DFT results

At the PET-OMat-S (machine-learned potential) level, Ir3Te4 in R-3m (+1.6% biaxial strain in the (11-20) plane, other dimensions held) shows an energy relative to the unstrained cell of 4.272 meV/atom and a mean in-plane stress, positive in tension of 1.690 GPa.
At the PET-OMat-S (machine-learned potential) level, Hf4GeSi in P4/mcc (remark: without LO-TO splitting) shows a highest zone-center phonon of 338 cm⁻¹.
At the r2SCAN + SOC level, BiCuOSe in P4/nmm (remark: The undoped crystal's own electrons and holes change the coefficient by 10 μV/K or more up to 10¹⁸ per cm³ at 300 K, up to 10²⁰ at 600 K and up to 10²⁰ at 900 K, and the second set's often at heavier doping and lower temperature too. Those values, of which some even have their sign reversed, hang on the gap, and on giving electrons and holes the same relaxation time. r2SCAN usually makes a gap too narrow. HSE06 gives these bands a gap of 0.72 eV) shows a undoped conductivity over relaxation time (a, 300 K) of 0.054 ×10¹⁸ per Ω m s, a undoped conductivity over relaxation time (a, 600 K) of 1.3 ×10¹⁸ per Ω m s, a undoped conductivity over relaxation time (a, 900 K) of 4.6 ×10¹⁸ per Ω m s, a undoped conductivity over relaxation time (c, 300 K) of 0.022 ×10¹⁸ per Ω m s, a undoped conductivity over relaxation time (c, 600 K) of 0.35 ×10¹⁸ per Ω m s and a undoped conductivity over relaxation time (c, 900 K) of 0.90 ×10¹⁸ per Ω m s.
At the r2SCAN with HSE06 band edges level, Cl_O in Pr5Si2O8(SeO3)3F in P-1, #2 (Wyckoff position 2i (0.36, 0.67, 0.09), at the chemical potential limit that most favours the defect) shows a formation energy with Fermi level in mid gap of 2.00 eV.